triclinic AgNbS₄ (space group P1, No. 1) by DFT-r2SCAN => 45 component of the elastic stiffness tensor in Voigt notation 2.2 GPa, 46 component of the elastic stiffness tensor in Voigt notation -2.5 GPa, 56 component of the elastic stiffness tensor in Voigt notation 0.9 GPa
orthorhombic Cu₂ZnSnTe₂Se₂ (space group Fmm2, No. 42) by r2SCAN+rVV10 => 11 component of the elastic stiffness tensor in Voigt notation 97.2 GPa, 12 component of the elastic stiffness tensor in Voigt notation 29.6 GPa, 13 component of the elastic stiffness tensor in Voigt notation 49.7 GPa, 22 component of the elastic stiffness tensor in Voigt notation 104 GPa, 23 component of the elastic stiffness tensor in Voigt notation 49.3 GPa, 33 component of the elastic stiffness tensor in Voigt notation 80.9 GPa
rhombohedral CaAg₄As₂ (space group R-3m, No. 166) by DFT-r2SCAN => 11 component of the elastic stiffness tensor in Voigt notation 128 GPa, 12 component of the elastic stiffness tensor in Voigt notation 69.8 GPa, 13 component of the elastic stiffness tensor in Voigt notation 39.8 GPa, 33 component of the elastic stiffness tensor in Voigt notation 89.1 GPa, 44 component of the elastic stiffness tensor in Voigt notation 18.3 GPa, 14 component of the elastic stiffness tensor in Voigt notation 15.7 GPa
trigonal Nb₁₀Ge₆C (space group P-31m, No. 162) by DFT-r2SCAN => 11 component of the elastic stiffness tensor in Voigt notation 362 GPa, 12 component of the elastic stiffness tensor in Voigt notation 139 GPa, 13 component of the elastic stiffness tensor in Voigt notation 109 GPa, 33 component of the elastic stiffness tensor in Voigt notation 339 GPa, 44 component of the elastic stiffness tensor in Voigt notation 102 GPa, 15 component of the elastic stiffness tensor in Voigt notation 11.6 GPa
monoclinic Ca₂NbN₃ (space group C2/c, No. 15) by DFT-r2SCAN => 44 component of the elastic stiffness tensor in Voigt notation 35.1 GPa, 55 component of the elastic stiffness tensor in Voigt notation 88.9 GPa, 66 component of the elastic stiffness tensor in Voigt notation 85.6 GPa, 15 component of the elastic stiffness tensor in Voigt notation -6.9 GPa, 25 component of the elastic stiffness tensor in Voigt notation 24.2 GPa, 35 component of the elastic stiffness tensor in Voigt notation -31.8 GPa
orthorhombic SrLa₃MgAlO₈ (space group Amm2, No. 38) by DFT-r2SCAN => 11 component of the elastic stiffness tensor in Voigt notation 274 GPa, 12 component of the elastic stiffness tensor in Voigt notation 79.5 GPa, 13 component of the elastic stiffness tensor in Voigt notation 110 GPa, 22 component of the elastic stiffness tensor in Voigt notation 265 GPa, 23 component of the elastic stiffness tensor in Voigt notation 101 GPa, 33 component of the elastic stiffness tensor in Voigt notation 262 GPa
hexagonal Zr₆RhP₂ (space group P-62m, No. 189) by DFT-r2SCAN => 11 component of the elastic stiffness tensor in Voigt notation 219 GPa, 12 component of the elastic stiffness tensor in Voigt notation 84.4 GPa, 13 component of the elastic stiffness tensor in Voigt notation 107 GPa, 33 component of the elastic stiffness tensor in Voigt notation 194 GPa, 44 component of the elastic stiffness tensor in Voigt notation 79.8 GPa
rhombohedral MgMn(CO₃)₂ (space group R-3, No. 148) by r2SCAN+U => 15 component of the elastic stiffness tensor in Voigt notation -2.6 GPa
NiCu (space group P-6m2) by DFT-r2SCAN => 11 component of the elastic stiffness tensor in Voigt notation 316 GPa, 12 component of the elastic stiffness tensor in Voigt notation 159 GPa, 13 component of the elastic stiffness tensor in Voigt notation 107 GPa, 33 component of the elastic stiffness tensor in Voigt notation 348 GPa, 44 component of the elastic stiffness tensor in Voigt notation 52.2 GPa
C7H12O10PbS (space group P-1) by r2SCAN+rVV10 => 24 component of the elastic stiffness tensor in Voigt notation 0.9 GPa, 25 component of the elastic stiffness tensor in Voigt notation 0.5 GPa, 26 component of the elastic stiffness tensor in Voigt notation 1.0 GPa, 34 component of the elastic stiffness tensor in Voigt notation 9.7 GPa, 35 component of the elastic stiffness tensor in Voigt notation -15.1 GPa, 36 component of the elastic stiffness tensor in Voigt notation -3.9 GPa
Sc5RhPt4 (space group P4/mmm) by DFT-r2SCAN => 11 component of the elastic stiffness tensor in Voigt notation 187 GPa, 12 component of the elastic stiffness tensor in Voigt notation 140 GPa, 13 component of the elastic stiffness tensor in Voigt notation 125 GPa, 33 component of the elastic stiffness tensor in Voigt notation 205 GPa, 44 component of the elastic stiffness tensor in Voigt notation 54.9 GPa, 66 component of the elastic stiffness tensor in Voigt notation 55.9 GPa
Y2WO6 (space group P212121) by DFT-r2SCAN => 44 component of the elastic stiffness tensor in Voigt notation 64.1 GPa, 55 component of the elastic stiffness tensor in Voigt notation 63.7 GPa, 66 component of the elastic stiffness tensor in Voigt notation 71.0 GPa
triclinic Mg₄Ag₂ZnGa₂ (space group P-1, No. 2) by DFT-r2SCAN => 44 component of the elastic stiffness tensor in Voigt notation 28.9 GPa, 55 component of the elastic stiffness tensor in Voigt notation 27.1 GPa, 66 component of the elastic stiffness tensor in Voigt notation 36.9 GPa, 14 component of the elastic stiffness tensor in Voigt notation 2.4 GPa, 15 component of the elastic stiffness tensor in Voigt notation -3.0 GPa, 16 component of the elastic stiffness tensor in Voigt notation 7.4 GPa
triclinic C₉H₆FeO₈ (space group P-1, No. 2) by r2SCAN+rVV10 => 44 component of the elastic stiffness tensor in Voigt notation 8.5 GPa, 55 component of the elastic stiffness tensor in Voigt notation 7.3 GPa, 66 component of the elastic stiffness tensor in Voigt notation 8.7 GPa, 14 component of the elastic stiffness tensor in Voigt notation -0.2 GPa, 15 component of the elastic stiffness tensor in Voigt notation 2.4 GPa, 16 component of the elastic stiffness tensor in Voigt notation -1.1 GPa
trigonal La₃Co₂ScO₉ (space group P-3m1, No. 164) by r2SCAN+U => 11 component of the elastic stiffness tensor in Voigt notation 355 GPa, 12 component of the elastic stiffness tensor in Voigt notation 118 GPa, 13 component of the elastic stiffness tensor in Voigt notation 125 GPa, 33 component of the elastic stiffness tensor in Voigt notation 304 GPa, 44 component of the elastic stiffness tensor in Voigt notation 137 GPa, 14 component of the elastic stiffness tensor in Voigt notation -24.4 GPa
monoclinic CaLaMnMoO₆ (space group Pc, No. 7) by r2SCAN+U => 11 component of the elastic stiffness tensor in Voigt notation 230 GPa, 12 component of the elastic stiffness tensor in Voigt notation 110 GPa, 13 component of the elastic stiffness tensor in Voigt notation 108 GPa, 22 component of the elastic stiffness tensor in Voigt notation 212 GPa, 23 component of the elastic stiffness tensor in Voigt notation 109 GPa, 33 component of the elastic stiffness tensor in Voigt notation 226 GPa
Sc3GaO6 (space group R-3) by DFT-r2SCAN => 15 component of the elastic stiffness tensor in Voigt notation 15.1 GPa
rhombohedral Mg₂Pd₃In₂ (space group R-3m, No. 166) by DFT-r2SCAN => 11 component of the elastic stiffness tensor in Voigt notation 169 GPa, 12 component of the elastic stiffness tensor in Voigt notation 86.7 GPa, 13 component of the elastic stiffness tensor in Voigt notation 60.4 GPa, 33 component of the elastic stiffness tensor in Voigt notation 128 GPa, 44 component of the elastic stiffness tensor in Voigt notation 37.8 GPa, 14 component of the elastic stiffness tensor in Voigt notation 0.8 GPa
rhombohedral CaCoNi₂Ga₄ (space group R-3m, No. 166) by DFT-r2SCAN => 11 component of the elastic stiffness tensor in Voigt notation 208 GPa, 12 component of the elastic stiffness tensor in Voigt notation 76.1 GPa, 13 component of the elastic stiffness tensor in Voigt notation 38.1 GPa, 33 component of the elastic stiffness tensor in Voigt notation 127 GPa, 44 component of the elastic stiffness tensor in Voigt notation 46.9 GPa, 14 component of the elastic stiffness tensor in Voigt notation -25.8 GPa
VWO4 (space group P-1) by r2SCAN+U => 24 component of the elastic stiffness tensor in Voigt notation -14.9 GPa, 25 component of the elastic stiffness tensor in Voigt notation 0.1 GPa, 26 component of the elastic stiffness tensor in Voigt notation 20.7 GPa, 34 component of the elastic stiffness tensor in Voigt notation -6.0 GPa, 35 component of the elastic stiffness tensor in Voigt notation -0.7 GPa, 36 component of the elastic stiffness tensor in Voigt notation 2.4 GPa
Tl2Mn(SO4)2·6H2O (space group P21/c) by r2SCAN+U+rVV10 => 46 component of the elastic stiffness tensor in Voigt notation 0.9 GPa
monoclinic Ca₃Pd₄Ga₂ (space group C2/m, No. 12) by DFT-r2SCAN => 44 component of the elastic stiffness tensor in Voigt notation 33.8 GPa, 55 component of the elastic stiffness tensor in Voigt notation 16.2 GPa, 66 component of the elastic stiffness tensor in Voigt notation 22.8 GPa, 15 component of the elastic stiffness tensor in Voigt notation 0.4 GPa, 25 component of the elastic stiffness tensor in Voigt notation 6.3 GPa, 35 component of the elastic stiffness tensor in Voigt notation 2.6 GPa
rhombohedral Ca₃Gd₄O₉ (space group R3, No. 146) by DFT-r2SCAN => 11 component of the elastic stiffness tensor in Voigt notation 189 GPa, 12 component of the elastic stiffness tensor in Voigt notation 101 GPa, 13 component of the elastic stiffness tensor in Voigt notation 63.1 GPa, 33 component of the elastic stiffness tensor in Voigt notation 227 GPa, 44 component of the elastic stiffness tensor in Voigt notation 30.0 GPa, 14 component of the elastic stiffness tensor in Voigt notation 8.2 GPa
monoclinic La₂Mg₃Ni₂In (space group Cm, No. 8) by DFT-r2SCAN => 44 component of the elastic stiffness tensor in Voigt notation 54.3 GPa, 55 component of the elastic stiffness tensor in Voigt notation 37.3 GPa, 66 component of the elastic stiffness tensor in Voigt notation 24.7 GPa, 15 component of the elastic stiffness tensor in Voigt notation 1.5 GPa, 25 component of the elastic stiffness tensor in Voigt notation 1.2 GPa, 35 component of the elastic stiffness tensor in Voigt notation 0.1 GPa